{"compound": "ZrCuSiAs (102)", "space_group": "#129", "system": "CuSi termination above Zr", "method": "r²SCAN", "tensile surface stress averaged over directions [N/m]": 0.9}
{"compound": "intermetallic MnNi₆Pt₁₂", "space_group": "#148", "method": "r²SCAN", "mean Bader basin volume (Mn) [Å³]": 9.3, "mean Bader basin volume (Ni) [Å³]": 10.2, "mean Bader basin volume (Pt) [Å³]": 16.2}
{"compound": "Li2CaSi", "space_group": "Pmmn", "method": "r²SCAN", "interband ε2 (0.5 eV)": 0.30, "interband ε2 (0.75 eV)": 0.63, "interband ε2 (1 eV)": 1.2, "interband ε2 (1.25 eV)": 2.2, "interband ε2 (1.5 eV)": 9.1, "interband ε2 (2 eV)": 19}
{"compound": "yttrium bromide (YBr₃)", "space_group": "#12", "method": "SCAN+rVV10", "volume [Å³/atom]": 34.4}
{"compound": "tetragonal CdZnTe₂(001) [zincblende (100)]/trigonal Mg₃Nb₆O₁₁(01-12) junction", "method": "r²SCAN+rVV10", "work of separation [J/m²]": 1.05, "shortest distance across [Å]": 1.96, "interface dipole [eV]": 0.95}
{"compound": "C₉H₉Cl₂N₃O₃S", "space_group": "#2", "method": "r²SCAN with spin–orbit coupling", "valence spin splitting [meV]": 0.00, "valence spin splitting coefficient α [eV Å]": 0.00, "conduction spin splitting [meV]": 0.00, "conduction spin splitting coefficient α [eV Å]": 0.00}
{"compound": "Ag(PF₆)₂", "space_group": "#2", "method": "r²SCAN+rVV10", "field gradient Vzz (Ag) [×10²¹ V/m²]": -21.8, "field gradient's asymmetry (Ag)": 0.19, "field gradient Vzz (P) [×10²¹ V/m²]": -1.76, "field gradient's asymmetry (P)": 0.97}
{"compound": "intermetallic PtCu₄Zn₃", "space_group": "#51", "method": "r²SCAN", "interband ε2 (0.5 eV)": 119, "interband ε2 (0.75 eV)": 73, "interband ε2 (1 eV)": 36, "interband ε2 (1.25 eV)": 24, "interband ε2 (1.5 eV)": 18, "interband ε2 (2 eV)": 9.2}
{"compound": "strontium magnesium niobium oxide (Sr₃MgNb₂O₉)", "space_group": "#164", "method": "r²SCAN", "energy above hull [meV/atom]": 11, "cohesive energy [eV/atom]": 6.24, "density [g/cm³]": 5.32, "expt.": "density 5.378 g/cm³ (hexagonal perovskite, ceramic, X-ray density)"}
{"compound": "FeCo2Ga", "space_group": "Fm-3m", "system": "+0.75% uniaxial strain along [111]", "method": "HSE06", "density of states within about 0.2 eV of the Fermi level [states/eV per atom]": 0.637, "spin polarisation near the Fermi level [%]": -62.85, "largest spin moment on one atom [μB]": 3.260, "energy relative to the unstrained cell [meV/atom]": 0.578, "uniaxial stress, positive in tension [GPa]": 2.025}
{"compound": "potassium uranium osmium oxide (K₂UOs₃O₁₂)", "space_group": "#5", "method": "r²SCAN", "field gradient Vzz (K) [×10²¹ V/m²]": -0.97, "field gradient's asymmetry (K)": 0.65, "quadrupole coupling size (K) [MHz]": 1.42, "highest NQR line (K) [MHz]": 0.756}
{"compound": "strontium lanthanum oxide (Sr₃La₄O₉)", "space_group": "#9", "system": "hole transport", "method": "HSE06 with spin–orbit coupling", "Seebeck coefficient at 300 K (doping 1e+18 per cm³) [μV/K]": 706, "Seebeck coefficient at 300 K (doping 1e+19 per cm³) [μV/K]": 508, "Seebeck coefficient at 300 K (doping 1e+20 per cm³) [μV/K]": 310, "Seebeck coefficient at 300 K (doping 1e+21 per cm³) [μV/K]": 115}
{"compound": "Sr2RuAgN", "space_group": "P4/mmm", "method": "PBEsol", "remark": "doubtful", "phonon-limited resistivity at 300 K [μΩ cm]": 10.5}
{"compound": "Sr2CuZn2Sb3", "space_group": "P63/mmc", "system": "at 1.5 GPa", "method": "r²SCAN", "volume [Å³/atom]": 26.1}
{"compound": "δ-BiB₃O₆", "method": "HSE06", "formation energy [eV/atom]": -2.20}
{"compound": "intermetallic IrGaAl₄", "space_group": "#141", "method": "r²SCAN", "quadrupole coupling size (Al) [MHz]": 8.78, "highest NQR line (Al) [MHz]": 2.40}
{"compound": "scandium indium sulfide (ScInS₂)", "space_group": "#194", "method": "HSE06", "electronic permittivity": 8.91, "refractive index": 2.99, "birefringence": 0.122, "reflectance below the gap": 0.248, "electronic polarisability [Å³ per formula unit]": 15.6}
{"compound": "FeSb2O6", "space_group": "P42/mnm", "method": "r²SCAN+U", "bulk modulus [GPa]": 197}
{"compound": "lithium ytterbium aluminum fluoride (LiYbAlF₆)", "space_group": "#163", "method": "r²SCAN with spin–orbit coupling", "remark": "The undoped crystal's own electrons and holes change the coefficient by 10 μV/K or more up to 10²¹ per cm³ at 300 K, up to 10²¹ at 600 K and up to 10²¹ at 900 K, and the second set's often at heavier doping and lower temperature too. Those values, of which some even have their sign reversed, hang on the overlap, and on giving electrons and holes the same relaxation time. r2SCAN can close a real gap; The holes are so heavy that they may hop rather than move in bands, which the calculation assumes", "undoped conductivity over relaxation time (300 K) [×10¹⁸ per Ω m s]": 18, "undoped conductivity over relaxation time (600 K) [×10¹⁸ per Ω m s]": 28, "undoped conductivity over relaxation time (900 K) [×10¹⁸ per Ω m s]": 38}
{"compound": "CaYPd4Ga2", "space_group": "P-6m2", "method": "r²SCAN", "field gradient Vzz (Ca) [×10²¹ V/m²]": -2.49, "field gradient's asymmetry (Ca)": 0.00, "quadrupole coupling size (Ca) [MHz]": 2.46, "highest NQR line (Ca) [MHz]": 0.527, "field gradient Vzz (Y) [×10²¹ V/m²]": -5.21, "field gradient's asymmetry (Y)": 0.00}
{"compound": "cubic Ir₃Ge₇(110)/orthorhombic Mg₂PN₃(100) junction", "method": "r²SCAN+rVV10", "shortest distance across [Å]": 2.04, "interface dipole [eV]": 2.55}
{"compound": "AgBSe₂", "space_group": "#12", "method": "r²SCAN+rVV10", "elastic constant (C46) [GPa]": -2.4}
{"compound": "bismuth osmium oxide (BiOsO₄)", "space_group": "#14", "method": "HSE06", "calculated band gap [eV]": 1.92}
{"compound": "tetragonal TaNi₂(001)/tetragonal CuInS₂(110) junction", "method": "r²SCAN+rVV10", "remark": "this method failed a lab check: work of separation", "work of separation [J/m²]": 2.29}
{"compound": "BaSrBiAsO6", "space_group": "R3", "method": "LDA", "mean electron effective mass [m_e]": 0.37}
{"compound": "Cd₆SeTe₅", "space_group": "#115", "method": "PBEsol", "remark": "doubtful", "static dielectric constant": 12.1}
{"compound": "HfTaS₂Se₂", "space_group": "#8", "system": "2D sheet, 1L", "method": "rVV10", "formation energy [eV/atom]": -1.08}
{"compound": "TiNb3Te3I5", "space_group": "Cm", "method": "r²SCAN+rVV10", "density [g/cm³]": 6.20, "energy above competing phases [meV/atom]": 39, "cohesive energy [eV/atom]": 4.01}
{"compound": "Bi₂CuSbO₆", "space_group": "#14", "system": "Sb_Bi", "method": "r²SCAN with HSE06 band edges", "emission width at 300 K (electron capture at charge +1) [eV]": 0.40}
{"compound": "BaAg₂GeSe₄", "space_group": "#23", "method": "HSE06", "calculated band gap [eV]": 0.92, "expt.": "band gap 1.57 eV (orthorhombic)"}
{"compound": "Cd₂SiAs₄", "space_group": "#62", "system": "Sn_As, 4c position, (x, y, z) = (0.11, 0.25, 0.43), growth chemical potentials minimizing the defect's E_form", "method": "r²SCAN with HSE06 band edges", "formation energy with Fermi level at valence band top (charge 0) [eV]": 1.06, "formation energy with Fermi level at valence band top (charge -1) [eV]": 1.08}
{"compound": "In6GaBi4", "space_group": "P-6m2", "method": "r²SCAN+rVV10", "unscreened plasma energy of free electrons [eV]": 4.46, "least unscreened plasma energy over polarisations [eV]": 3.76, "lowest plasmon [eV]": 11.73, "plasmonic quality −ε1/ε2 at 633 nm": 0.95, "sunlight absorbed by an opaque piece [%]": 21, "daylight through a 10 nm film [%]": 14}